compound, space group, theory, result
orthorhombic Pb2LaNbO6 (lead lanthanum niobium oxide), Pmm2, MACE-MPA-0 (machine-learned potential), volume of the conventional unit cell 182.4 Å³; number of formula units Z 1
trigonal ScInAlN3 (scandium indium aluminum nitride), P3m1, PET-OMat-S (machine-learned potential), volume of the conventional unit cell (Z = 2) 131.9 Å³
orthorhombic YInS3 (yttrium indium sulfide), Pnma, DFT-r2SCAN, volume of the conventional unit cell 420.8 Å³; number of atoms in the cell 20; volume per atom 21.04 Å³
YAgO2, P63/mmc, DFT-r2SCAN, volume of the conventional unit cell (Z = 2) 131.9 Å³
tetragonal C4CuN6, P4_2/mnm, DFT-r2SCAN, volume of the conventional unit cell (22 atoms) 346.2 Å³
Pt7In, Fm-3m, DFT-PBEsol, volume of the conventional unit cell 494.3 Å³; number of atoms in the cell 32
MoP, P-6m2, PET-MAD-S 1.6 (machine-learned potential), volume of the conventional unit cell (2 atoms) 28.84 Å³; volume per atom 14.42 Å³
GeSb2Se4, R3m, rev-vdW-DF2, "volume of the conventional unit cell (hexagonal axes, Z = 3) 546.1 Å³; volume per atom 26.01 Å³"
orthorhombic Na3Ba7Pd2 intermetallic, Cmmm, DFT-r2SCAN, volume of the conventional unit cell 1236 Å³; number of atoms in the cell 24
hexagonal B4NP3, P6_3mc, DFT-PBEsol, volume of the conventional unit cell 160.4 Å³; number of formula units Z 2
Ti3Pt3Ge2Si, P3m1, DFT-r2SCAN, volume of the conventional unit cell 155.6 Å³; number of atoms in the cell 9; volume per atom 17.29 Å³
trigonal Ga2PSb, P3m1, SevenNet-0 (machine-learned potential), volume of the conventional unit cell 99.50 Å³; number of formula units Z 1
rhombohedral InVF6 (indium vanadium fluoride), R-3, DFT-r2SCAN, volume of the conventional unit cell (hexagonal axes) 324.5 Å³; number of formula units Z 3
Ta2MoSeS5, Cm, r2SCAN+rVV10, volume of the conventional unit cell 350.1 Å³; number of formula units Z 2; volume per atom 19.45 Å³
tetragonal Ta4Ru5Zn intermetallic, P4/mmm, DFT-r2SCAN, volume of the conventional unit cell 153.0 Å³; number of formula units Z 1; volume per atom 15.30 Å³
monoclinic GaS2SeTi2, C2, MACE-MPA-0 (machine-learned potential), volume of the conventional unit cell 202.0 Å³; number of formula units Z 2; volume per atom 16.84 Å³
monoclinic CdCuLiS2Se2Si, C2, r2SCAN+rVV10, volume of the conventional unit cell 336.3 Å³; number of formula units Z 2
tetragonal Ti2MoHg intermetallic, P4/mmm, DFT-r2SCAN, volume of the conventional unit cell 68.24 Å³; number of atoms in the cell 4
trigonal Na2SnF6 (sodium tin fluoride), P-31m, DFT-HSE06, volume of the conventional unit cell 124.9 Å³; number of formula units Z 1; volume per atom 13.88 Å³
orthorhombic Ga2SSb2SeTe4, Imm2, DFT-PBEsol, volume of the conventional unit cell 521.1 Å³; number of atoms in the cell 20; volume per atom 26.06 Å³
HfAgGa, P-6m2, MS2, volume of the conventional unit cell 52.43 Å³; number of formula units Z 1
tetragonal KMnO2 (potassium manganese oxide), I-42d, r2SCAN+rVV10, volume of the conventional unit cell (16 atoms) 227.2 Å³; volume per atom 14.20 Å³
CuSO3F, C2/m, DFT-r2SCAN, volume of the conventional unit cell (24 atoms) 346.6 Å³
rhombohedral CuTaO3 (copper tantalum oxide), R-3c, DFT-PBEsol, volume of the conventional unit cell (hexagonal axes) 328.5 Å³; number of formula units Z 6; volume per atom 10.95 Å³
monoclinic (NH4)2C4O4, C2/m, r2SCAN+rVV10, volume of the conventional unit cell 324.4 Å³; number of formula units Z 2
GaAlN2, P3m1, RPBE, volume of the conventional unit cell (4 atoms) 46.61 Å³; volume per atom 11.65 Å³
Al4CO4, I-4, SevenNet-l3i5+D3(BJ) (machine-learned potential), volume of the conventional unit cell 212.7 Å³; number of atoms in the cell 18
tetragonal HfAg intermetallic, P4/nmm, AM05, volume of the conventional unit cell 75.08 Å³; number of formula units Z 2
orthorhombic WHf2ReSe8 (tungsten hafnium rhenium selenide), Pmm2, PBE+D3(BJ), volume of the conventional unit cell 257.3 Å³; number of formula units Z 1
monoclinic Be2MgS2Se, Cc, r2SCAN+D4, volume of the conventional unit cell (24 atoms) 424.7 Å³
B2 PdSc, -, DFT-r2SCAN, volume of the conventional unit cell 35.74 Å³; number of formula units Z 1; volume per atom 17.87 Å³
2H-CuGaO2, -, PET-MAD-S 1.6+D3(BJ) (machine-learned potential), volume of the conventional unit cell (8 atoms) 86.29 Å³